Simulation summary

| Formula | Symmetry | Method | Formation enthalpy [eV atom⁻¹] |
|---|---|---|---|
| orthorhombic C2 Lu1 Ni1 | #38 | PBE | -0.31 |
| orthorhombic Cd1 Pb1 Se2 | #59 | rev-vdW-DF2 | -0.44 |